{"compound": "Ga2InSc2", "space_group": "P4/mbm", "method": "r²SCAN", "color coordinate L*": 76, "CIELAB a*": -2, "CIE b*": -1, "C*": 2}
{"compound": "ordered MgIn0.5Ga0.5", "space_group": "P4/mmm", "method": "r²SCAN", "color coordinate L*": 90, "CIELAB a*": -4, "CIE b*": -4, "C*": 5}
{"compound": "Sc5Cu2Al4", "space_group": "Pbam", "method": "r²SCAN", "color coordinate L*": 79, "CIELAB a*": -1, "CIE b*": 3, "C*": 3}
{"compound": "VMo5Cr4", "space_group": "P4/mmm", "method": "r²SCAN", "color coordinate L*": 82, "CIELAB a*": 0.00, "CIE b*": 1, "C*": 1}
{"compound": "Rh", "space_group": "P63/mmc", "method": "r²SCAN", "color coordinate L*": 92, "CIELAB a*": 0.00, "CIE b*": 2, "C*": 2}
{"compound": "PtLa", "space_group": "Pnma", "method": "r²SCAN", "color coordinate L*": 73, "CIELAB a*": -4, "CIE b*": -2, "C*": 4}
{"compound": "Bi2Pd8As", "space_group": "C2/m", "method": "r²SCAN", "color coordinate L*": 79, "CIELAB a*": 0.00, "CIE b*": 5, "C*": 5}
{"compound": "VLiTe2", "space_group": "C2/m", "method": "r²SCAN", "color coordinate L*": 65, "CIELAB a*": -2, "CIE b*": 0.00, "C*": 2}